r2SCAN+rVV10 gives the 189Os Mössbauer spectrum of Tl2OsI2Br4 (space group C2/m) an Os isomer shift relative to a ¹⁸⁹Ir source of 1.03 mm/s.
HSE06 hybrid DFT predicts that CoCuP (space group No. 216) has a theoretical energy band gap of 0.00 eV.